Simulation summary

C₁₆H₁₄N₄O₅ in P1̄, no. 2 / r2SCAN+rVV10 / cell volume V (Z = 2) 748.8 Å³
RuNi₃Al₄ in P4/mmm, no. 123 / rVV10 / cell volume V (Z = 1) 101.1 Å³
Ga₃AlO₆ in R3̄, no. 148 / r2SCANh / cell volume V (hexagonal axes) 555.6 Å³ / number of formula units Z 6
NaIn₃As₂Se₂ in P4̄m2, no. 115 / DFT-PBEsol / cell volume V (Z = 1) 235.4 Å³ / volume per atom 29.43 Å³
BN in Fmm2 / DFT (LDA) / cell volume V (Z = 4) 70.70 Å³
Cd₂Sn₄Se₅Te in P3m1, no. 156 / DFT-r2SCAN / cell volume V 320.9 Å³ / number of formula units Z 1
SrPd2GeP in I4mm / DFT (LDA) / cell volume V (10 atoms) 178.2 Å³ / volume per atom 17.82 Å³
Ga2TiO4Se in Pnma / r2SCAN+U+rVV10 / cell volume V (Z = 4) 425.6 Å³ / volume per atom 13.30 Å³